Calculated properties

Pd2Au8Ag (space group C2/m) was studied in GGA-PBEsol, where its volume equals 16.5 A^3/atom.
Within AM05, MgSc$_2$In (space group Pmmm, No. 47) is found to have a D(E) averaged from about 0.4 eV below to about 0.4 eV above E$_F$ of 0.967 states/eV per atom.
LaPt$_3$P (space group P4mm, No. 99) was studied in r2SCAN meta-GGA, where its imaginary part of the dielectric constant due to interband transitions at 0.5 eV equals 49, its imaginary part of the dielectric constant due to interband transitions at 0.75 eV equals 57, its imaginary part of the dielectric constant due to interband transitions at 1 eV equals 42, its imaginary part of the dielectric constant due to interband transitions at 1.25 eV equals 34, its imaginary part of the dielectric constant due to interband transitions at 1.5 eV equals 27 and its imaginary part of the dielectric constant due to interband transitions at 2 eV equals 15.
SrCO3 (space group R3m) (-1.5% uniaxial strain along [0001]) was studied in GGA-PBEsol, where its softest optical mode frequency at q = 0 (negative if unstable) equals 131.3 cm^-1.
Within r2SCAN meta-GGA, Ti3Ge (space group Pm-3n) is found to have a volume of 16.0 A^3/atom.
VRh$_4$Pt$_4$ (space group I4/mmm, No. 139) was studied in r2SCAN meta-GGA, where its average interband contribution to Im(ε) in the 800–2500 nm range equals 90.
Sr$_2$Rh$_5$Ga$_4$ (space group Fmmm, No. 69) was studied in r2SCAN meta-GGA, where its imaginary part of the dielectric constant due to interband transitions at 0.5 eV equals 104, its imaginary part of the dielectric constant due to interband transitions at 0.75 eV equals 47, its imaginary part of the dielectric constant due to interband transitions at 1 eV equals 31, its imaginary part of the dielectric constant due to interband transitions at 1.25 eV equals 27, its imaginary part of the dielectric constant due to interband transitions at 1.5 eV equals 19 and its imaginary part of the dielectric constant due to interband transitions at 2 eV equals 12.
Within r2SCAN+rVV10, C$_5$H$_6$BiCl$_4$N (space group Cc, No. 9) (remark: without LO-TO splitting) is found to have a top zone-centre optical mode of 3372 cm^-1.